First-principles data

## LaTi4Pd2 (P4/nmm)
a learned potential, harmonic, at constant volume, without any electrons' part, on a structure that the potential relaxed and DFT didn't results
harmonic heat capacity at 298 K by a learned potential: 163.8 J/(mol K)

## V₁₂RhSi₃ (No. 47)
r2SCAN meta-GGA results
energy above hull: 2 meV/atom
cohesive energy: 5.19 eV/atom
states at Fermi level: 0.91 per eV per atom
unenhanced Sommerfeld coefficient: 34.6 mJ/(mol K²)
density: 6.42 g/cm³

## BiScO4 (Cmmm)
a learned potential, quasi-harmonic to first order, at constant pressure, without any electrons' part, on a structure that the potential relaxed and DFT didn't results
heat capacity at constant pressure at 300 K by a learned potential: 114.6 J/(mol K)

## CsBaMn₂I₈ (No. 147)
r2SCAN+U+rVV10 results
energy above hull: 129 meV/atom
states at Fermi level: 0.57 per eV per atom
unenhanced Sommerfeld coefficient: 16.0 mJ/(mol K²)
density: 4.24 g/cm³
formation energy with spin-orbit coupling: -1.129 eV/atom

## MgB (R-3m)
PET-OMAD-S (machine-learned potential) results
lowest optical phonon at the zone centre (negative if imaginary): 217.5 cm⁻¹
mean linear thermal expansion coefficient at 300 K: 6.721 10⁻⁶/K
thermal expansion coefficient across the c axis at 300 K: 6.796 10⁻⁶/K
thermal expansion coefficient along the c axis at 300 K: 6.570 10⁻⁶/K
mean Grüneisen parameter at 300 K: 0.807
heat capacity at constant pressure at 300 K: 35.48 J/(mol K)

## BaRuPF (No. 129), uniaxial strain ∥ [100]: +2%, transverse dimensions constant
PBEsol+DMFT results
electronic heat capacity coefficient γ: 3.948 mJ/(mol K²)

## Ca₂Co₂SiC (No. 71)
r2SCAN meta-GGA results
energy above hull: 10 meV/atom
cohesive energy: 4.64 eV/atom
states at Fermi level: 0.25 per eV per atom
unenhanced Sommerfeld coefficient: 3.54 mJ/(mol K²)
density: 3.91 g/cm³

## TaMn₄Ni₁₅ (No. 123)
r2SCAN meta-GGA results
energy above hull: 6 meV/atom
cohesive energy: 4.76 eV/atom
states at Fermi level: 0.46 per eV per atom
unenhanced Sommerfeld coefficient: 22.0 mJ/(mol K²)
density: 9.36 g/cm³
formation energy with spin-orbit coupling: -0.225 eV/atom

## B2 TiCo (No. 221)
PBEsol+DMFT results
electronic heat capacity coefficient γ: 10.872 mJ/(mol K²)

## Y₂Pt₄Al₅ (No. 69)
r2SCAN meta-GGA results
energy above hull: 82 meV/atom
cohesive energy: 5.55 eV/atom
states at Fermi level: 0.31 per eV per atom
unenhanced Sommerfeld coefficient: 7.9 mJ/(mol K²)
density: 9.07 g/cm³
formation energy with spin-orbit coupling: -1.081 eV/atom

## Am₂TaVO₆ (No. 14)
r2SCAN+U results
energy above hull: 0.0 meV/atom
states at Fermi level: 0.76 per eV per atom
unenhanced Sommerfeld coefficient: 17.9 mJ/(mol K²)
density: 10.65 g/cm³
formation energy with spin-orbit coupling: -3.128 eV/atom

## CaRh₂In₂ (No. 127)
r2SCAN meta-GGA results
energy above hull: 12 meV/atom
cohesive energy: 4.13 eV/atom
states at Fermi level: 0.31 per eV per atom
unenhanced Sommerfeld coefficient: 3.70 mJ/(mol K²)
density: 8.31 g/cm³

## Ni₂Pt₃ (No. 164), double counting: fixed, bands: r2scan, kelvin: 600
r2SCAN+DMFT at 600 K with a fixed double counting results
magnetic ions' share of the states at the poorer edge of the gap by DMFT, taken as 0 if there is no gap or a wide band sets it: 0.00 %
electronic heat capacity coefficient by DMFT: 41.5 mJ/(mol K²)

## Hf5As4 (P63/mcm)
r2SCAN, harmonic results
ratio of the lowest phonon gap's upper edge to its lower (1 if there is no gap) by r2SCAN: 1
zero-point energy by r2SCAN: 25.8 meV per atom
vibrational entropy at 298 K by r2SCAN: 342.0 J/(mol K)

## Na₆Fe₃(PO₄)₄ (No. 220), element: Na
a learned potential, harmonic, on a structure that the potential relaxed and DFT didn't results
ratio of the lowest phonon gap's upper edge to its lower (1 if there is no gap) by a learned potential: 1.25
zero-point energy by a learned potential: 79.3 meV per atom
vibrational entropy at 298 K by a learned potential: 594 J/(mol K)
mean frequency of Na's vibrations by a learned potential: 181 cm⁻¹
root-mean-square displacement of Na along one axis at 298 K by a learned potential: 0.158 Å

## CaTi₄Ir₅ (No. 123)
r2SCAN meta-GGA results
energy above hull: 22 meV/atom
cohesive energy: 6.49 eV/atom
states at Fermi level: 0.67 per eV per atom
unenhanced Sommerfeld coefficient: 15.8 mJ/(mol K²)
density: 12.54 g/cm³
formation energy with spin-orbit coupling: -0.837 eV/atom

## Mg₂Ni₃As (No. 194)
PBEsol+DMFT results
electronic heat capacity coefficient γ: 12.696 mJ/(mol K²)

## CaHf4N6 (Cmcm)
r2SCAN, harmonic, at constant volume results
harmonic heat capacity at 298 K by r2SCAN: 209 J/(mol K)

## Mg₃IrAl₃Ge₂ (No. 189)
r2SCAN meta-GGA results
energy above hull: 70 meV/atom
cohesive energy: 3.86 eV/atom
states at Fermi level: 0.43 per eV per atom
unenhanced Sommerfeld coefficient: 9.09 mJ/(mol K²)
density: 5.21 g/cm³
formation energy with spin-orbit coupling: -0.430 eV/atom

## Cu₂SnTe₃ (No. 44)
r2SCAN+rVV10 results
isochoric heat capacity (50 K): 67.2 J/(mol K)
isochoric heat capacity (100 K): 114.6 J/(mol K)
isochoric heat capacity (200 K): 139.2 J/(mol K)
isochoric heat capacity (298 K): 144.6 J/(mol K)
isochoric heat capacity (600 K): 148.2 J/(mol K)
isochoric heat capacity (1000 K): 149.4 J/(mol K)

## Cr₃GaC₂ (No. 194), -0.5% uniaxial strain parallel to [112̄0]
PBEsol+DMFT results
electronic heat capacity coefficient γ: 22.170 mJ/(mol K²)

## amorphous 74ZnO·14SiO₂·12WO₃
r2SCAN+rVV10 results
remark: a learned potential made the glass
vibrational entropy at 300 K: 2.59 k_B per atom
zero-point energy: 69.2 meV/atom

## Ca2C (P4/mmm)
a learned potential, harmonic, at constant volume, without any electrons' part, on a structure that the potential relaxed and DFT didn't results
harmonic heat capacity at 298 K by a learned potential: 65.1 J/(mol K)

## Ti₂MoP₂ (No. 127)
r2SCAN meta-GGA results
energy above hull: 105 meV/atom
cohesive energy: 5.37 eV/atom
states at Fermi level: 0.52 per eV per atom
unenhanced Sommerfeld coefficient: 6.15 mJ/(mol K²)
density: 5.97 g/cm³

## CuSn₂ (No. 225)
DFT (PBEsol) results
lowest optical phonon at the zone centre (negative if imaginary): 117.5 cm⁻¹
mean linear thermal expansion coefficient at 300 K: 17.25 10⁻⁶/K
mean Grüneisen parameter at 300 K: 2.046
heat capacity at constant pressure at 300 K: 76.26 J/(mol K)
entropy at 298.15 K: 133.74 J/(mol K)

## VCo₅Cu₂ (No. 139)
PBEsol+DMFT results
electronic heat capacity coefficient γ: 44.624 mJ/(mol K²)

## ZrRu₂RhB (No. 123)
r2SCAN meta-GGA results
energy above hull: 18 meV/atom
cohesive energy: 6.59 eV/atom
states at Fermi level: 0.34 per eV per atom
unenhanced Sommerfeld coefficient: 4.00 mJ/(mol K²)
density: 9.80 g/cm³

## Pd₅In (No. 12)
r2SCAN meta-GGA results
energy above hull: 4 meV/atom
cohesive energy: 4.16 eV/atom
states at Fermi level: 0.69 per eV per atom
unenhanced Sommerfeld coefficient: 9.78 mJ/(mol K²)
density: 11.48 g/cm³

## TiPd6Sn (P4/mmm)
r2SCAN meta-GGA results
energy above hull: 0.0 meV/atom
cohesive energy: 4.65 eV/atom
states at Fermi level: 0.23 per eV per atom
unenhanced Sommerfeld coefficient: 4.32 mJ/(mol K²)
density: 10.86 g/cm³
formation energy with spin-orbit coupling: -0.578 eV/atom

## a-Si₂₄B₁₃C₅₇H₆ (at.%, mass density 2.002 g cm⁻³)
r2SCAN+rVV10 results
remark: a learned potential made the glass
vibrational entropy at 300 K: 1.138 k_B per atom
zero-point energy: 131 meV/atom

## Ca₂BiI (No. 166)
PET-OMAD-S (machine-learned potential) results
lowest optical phonon at the zone centre (negative if imaginary): 44.84 cm⁻¹
mean linear thermal expansion coefficient at 300 K: 25.14 10⁻⁶/K
thermal expansion coefficient across the c axis at 300 K: 27.42 10⁻⁶/K
thermal expansion coefficient along the c axis at 300 K: 20.57 10⁻⁶/K
mean Grüneisen parameter at 300 K: 1.593
heat capacity at constant pressure at 300 K: 100.80 J/(mol K)

## Mg₄NiPt₃ (No. 139)
r2SCAN meta-GGA results
energy above hull: 42 meV/atom
cohesive energy: 4.27 eV/atom
states at Fermi level: 0.35 per eV per atom
unenhanced Sommerfeld coefficient: 6.64 mJ/(mol K²)
density: 10.22 g/cm³
formation energy with spin-orbit coupling: -0.669 eV/atom